Computed values

Calculations on CrCs2F6I (I4/mmm) with r2SCAN+U yield a modulus of the chromium nuclear quadrupole coupling e²Qq/h of 35.3 MHz, a Cr NQR frequency ν_NQR (highest line) of 17.7 MHz, an EFG Vzz (I) of 240 ×10²¹ V/m², an EFG asymmetry (I) of 0.00, a modulus of the iodine nuclear quadrupole coupling e²Qq/h of 4000 MHz and an I NQR frequency ν_NQR (highest line) of 1200 MHz.
Calculations on Cs3PaPu2S6 (C2/m) with r2SCAN+rVV10 yield a magnetic moment of 1.00 μB per atom.
Calculations on Cs2H6MnNa (P-3m1) with mBJ yield a largest atomic spin magnetic moment of 1.840 μ_B.
Calculations on F5SrTi (C2/c) with r2SCAN+U yield an average volume per atom of 13.3 Å³ per atom.